[r2SCAN+rVV10] Im-3m W(111) on I4/mmm In(101): ideal work of separation (W_sep) = 3.13 J/m^2, closest atomic contact across the interface = 2.83 Å, work function of the film minus that of the substrate = 0.275 eV